Calculated properties

compound	symmetry	functional	cell volume V (8 atoms) [Å³]
ordered Ta0.25Nb0.75Sb	Pmm2, no. 25	DFT-PBE	171.4